W3TaS6Te2 [Imm2]
functional: r2SCAN+D3(BJ)
volume of the conventional unit cell (Z = 2): 485.3 Å³

BaCeAs2 [R-3m]
functional: r2SCAN+rVV10
volume of the conventional unit cell (hexagonal axes): 368.4 Å³
number of formula units Z: 3

Nb4Mo5 [I4/mmm]
functional: r2SCAN
volume of the conventional unit cell (Z = 2): 298.9 Å³

Mg3ZnSi4O12 [C2]
functional: PBEsol
volume of the conventional unit cell: 437.6 Å³
number of formula units Z: 2